At the rev-vdW-DF2 level, lead(IV) sulfide (PbS2) (P63mc) shows a V/N of 24 Å³/atom.
At the r²SCAN+U and HSE06 level, gamma-sodium ferrite shows a second-order elastic constant C11 of 75.0 GPa, a second-order elastic constant C12 of 58.2 GPa, a second-order elastic constant C13 of 76.4 GPa, a second-order elastic constant C33 of 136 GPa, a second-order elastic constant C44 of 37.6 GPa and a second-order elastic constant C66 of 31.6 GPa.
According to r²SCAN with HSE06 band edges, Li incorporated on the Mg sublattice in MgGa2GeN4 (I-42m) (remark: further charges may be stable) has an E_ZPL (electron capture, initial charge 0) of 2.53 eV, a lattice relaxation energy for electron capture by the 0 charge state of 0.69 eV, an average phonon energy for electron capture in charge state 0 of 59 meV, a lower bound on the HR factor for electron capture at charge 0 of 11.8, a classical activation energy for non-radiative electron capture by a centre of charge 0 of 1.23 eV and a peak emission energy E_em for electron capture at charge 0 (if radiative) of 1.84 eV.
According to MEAM (force field), the (100) surface of Pd5Ni7 (C2/m) (11.7 Å film) has an E_surf of 1.6 J m⁻².